DFT results

tetragonal Ta8Mn (I4/mmm); r2SCAN meta-GGA; crystallographic density Dx: 15.9 g/cm^3
rhombohedral WAs2Te2 (R3m); r2SCAN+rVV10; crystallographic density Dx: 7.61 g/cm^3; atomisation energy per atom: 3.95 eV atom⁻¹
orthorhombic Mg3N2 (Pbcn); r2SCAN meta-GGA; crystallographic density Dx: 2.88 g/cm^3; energy relative to competing phases: 82 meV/atom; atomisation energy per atom: 3.78 eV atom⁻¹; vs experiment: Mg3N2 (Ia-3): cohesive energy 439.58 kcal/mol (0 K); Mg3N2 (body-centred cubic, Ia-3): density 2.71 g/cm³
C15 CaIr2; r2SCAN meta-GGA; crystallographic density Dx: 13.15 g/cm^3; average nearest-neighbour interatomic distance: 2.820 Å; length of lattice vector a: 7.541 Å; average nearest-neighbor distance at the 6-coordinate Ir site: 2.666 Å; vs experiment: a = 7.53 Å (MgCu2 type)
triclinic CuZn3InS5 (P1); r2SCAN+rVV10; crystallographic density Dx: 4.45 g/cm^3; energy relative to competing phases: 11 meV/atom; atomisation energy per atom: 3.55 eV atom⁻¹
orthorhombic Hf4C3O (Cmmm); r2SCAN meta-GGA; crystallographic density Dx: 12.92 g/cm^3; energy relative to competing phases: 27 meV/atom; atomisation energy per atom: 7.93 eV atom⁻¹; total DOS at the Fermi energy: 0.20 per eV per atom
triclinic BaRuI6 (P-1); r2SCAN+rVV10; crystallographic density Dx: 5.28 g/cm^3; energy relative to competing phases: 58 meV/atom; atomisation energy per atom: 3.01 eV atom⁻¹
triclinic ZnFeAl2Te6 (P1); r2SCAN+rVV10; crystallographic density Dx: 5.26 g/cm^3; energy relative to competing phases: 103 meV/atom; atomisation energy per atom: 3.23 eV atom⁻¹
monoclinic Ba2ULi2S5 (C2/m); GGA-PBEsol; crystallographic density Dx: 4.876 g/cm^3; average nearest-neighbour interatomic distance: 2.561 Å; length of lattice vector a: 13.56 Å; b: 4.092 Å; lattice constant c: 9.618 Å; interaxial angle β in the conventional cell: 118.8 degrees
tetragonal Sr2MgIn3Ga4 (P-4m2); r2SCAN meta-GGA; crystallographic density Dx: 5.56 g/cm^3
tetragonal Nd5GaTe4 (I4/m); r2SCAN+rVV10; crystallographic density Dx: 6.92 g/cm^3; energy relative to competing phases: 4 meV/atom; total DOS at the Fermi energy: 0.38 per eV per atom
cubic Zn3BeS4 (P-43m); r2SCAN meta-GGA; crystallographic density Dx: 3.81 g/cm^3; energy relative to competing phases: 20 meV/atom; atomisation energy per atom: 3.53 eV atom⁻¹